First-principles data

Compound & Symmetry & Method & Remark & Result \\
\hline
orthorhombic ordered Hf$_{0.5}$Ti$_{0.5}$Si$_{2}$ & F222, orthorhombic & PBE & - & unit-cell volume (24 atoms) 366.7 Å³ \\
TiTaRe3 & Fmm2 & r2SCAN & - & volume of the unit cell 309.2 Å³; number of formula units Z 4 \\
GdTi16Ge15O48 & P1 & r2SCAN+U+rVV10 & - & volume of the unit cell 1076 Å³; number of atoms in the cell 80; volume per atom 13.45 Å³ \\
orthorhombic CrRh$_{2}$ & Cmcm, orthorhombic & r2SCAN+rVV10 & - & unit cell volume (12 atoms) 153.8 Å³ \\
tetragonal PbGeAs$_{2}$ & P$\bar{4}$m2, tetragonal & PBEsol+D3 & - & volume of the unit cell (4 atoms) 112.4 Å³ \\
HfZrO4 & P21/m & r2SCAN & - & conventional cell volume 120.1 Å³; number of atoms in the cell 12 \\
B2 MnRh & - & r2SCAN & - & volume of the conventional unit cell 28.08 Å³; number of atoms in the cell 2; volume per atom 14.04 Å³ \\
tetragonal YHfSi & P4/nmm, tetragonal & r2SCAN & - & conventional cell volume 134.6 Å³; number of formula units Z 2; volume per atom 22.44 Å³ \\
orthorhombic lithium metaniobate (LiNbO$_{3}$) & Pnma, orthorhombic & SevenNet-l3i5 (machine-learned potential) & - & unit cell volume 222.4 Å³; number of formula units Z 4 \\
Nb3Pb2 & P4/mbm & PET-OMat-S (machine-learned potential) & - & cell volume V 213.7 Å³; number of atoms in the cell 10 \\
HfTe2 & Pa-3 & MACE-MPA-0 (machine-learned potential) & - & cell volume V 359.1 Å³; number of atoms in the cell 12; volume per atom 29.92 Å³ \\
Lu2Rh5B4 & Fmmm & HSE06 & - & unit cell volume (Z = 4) 576.7 Å³; volume per atom 13.11 Å³ \\
SrAu2In3 & C2/m & r2SCAN & - & volume of the unit cell 602.2 Å³; number of atoms in the cell 24 \\
trigonal elemental selenium & - & rev-vdW-DF2 & doubtful: two programs disagree under rev-vdW-DF2 & unit cell volume (3 atoms) 77.67 Å³ \\
hexagonal KZnP & P6$_{3}$/mmc, hexagonal & WC & - & unit-cell volume 141.9 Å³; number of formula units Z 2 \\
tetragonal MgIn$_{2}$Bi & P4/mmm, tetragonal & r2SCAN+rVV10 & - & unit cell volume (4 atoms) 104.8 Å³ \\
rhombohedral W$_{2}$RuSi$_{3}$ & R$\bar{3}$m, rhombohedral & r2SCAN & - & unit-cell volume (hexagonal axes, Z = 3) 237.2 Å³ \\
monoclinic magnesium metagermanate (MgGeO$_{3}$) & P2$_{1}$/m, monoclinic & MACE-MPA-0+D3(BJ) (machine-learned potential) & - & cell volume (10 atoms) 122.6 Å³ \\
chalcostibite-type copper antimony diselenide & - & r2SCAN+D4 & - & unit cell volume (Z = 4) 376.6 Å³ \\
trigonal MgCd$_{2}$ZnO$_{4}$ & P3m1, trigonal & PBE & - & unit cell volume 115.9 Å³; number of formula units Z 1 \\
Sr5Te2S3 & P-3m1 & r2SCAN+rVV10 & - & cell volume V 309.9 Å³; number of formula units Z 1 \\
rhombohedral CsTl(BH$_{4}$)$_{2}$ & R$\bar{3}$m, rhombohedral & r2SCAN & - & cell volume (hexagonal axes, Z = 3) 525.2 Å³ \\
monoclinic SbB$_{3}$O$_{6}$ & C2, monoclinic & PBEsol & - & conventional cell volume 222.8 Å³; number of atoms in the cell 20 \\
tetragonal LaMg$_{6}$Al$_{2}$ & P4/mmm, tetragonal & AM05 & - & unit cell volume 207.8 Å³; number of atoms in the cell 9 \\
tetragonal ScCo$_{4}$Sn$_{2}$Ge$_{4}$ & I$\bar{4}$2m, tetragonal & r2SCAN+rVV10 & - & cell volume V (22 atoms) 346.1 Å³ \\
triclinic (SCl$_{2}$)(POCl$_{3}$) & P$\bar{1}$, triclinic & r2SCAN+D4 & - & cell volume 411.7 Å³; number of formula units Z 2; volume per atom 25.73 Å³ \\
monoclinic scandium orthoniobate (ScNbO$_{4}$) & Cm, monoclinic & r2SCAN+U & - & unit cell volume 331.0 Å³; number of atoms in the cell 24; volume per atom 13.79 Å³ \\
orthorhombic HfTi$_{2}$C & Cmmm, orthorhombic & r2SCAN & - & unit-cell volume 124.9 Å³; number of atoms in the cell 8; volume per atom 15.61 Å³ \\
tetragonal CrAu$_{8}$ & I4/mmm, tetragonal & PBEsol & - & unit-cell volume 301.8 Å³; number of formula units Z 2 \\
NbTaGe & I4/mmm & PET-OMat-S (machine-learned potential) & - & cell volume V (Z = 4) 210.8 Å³; volume per atom 17.57 Å³ \\
orthorhombic Sc$_{2}$YN$_{3}$ & Immm, orthorhombic & r2SCAN & - & conventional cell volume 150.8 Å³; number of formula units Z 2 \\
cubic aluminium orthovanadate (AlVO$_{4}$) & Fd$\bar{3}$m, cubic & PET-MAD-S 1.6 (machine-learned potential) & - & unit cell volume 523.6 Å³; number of formula units Z 8 \\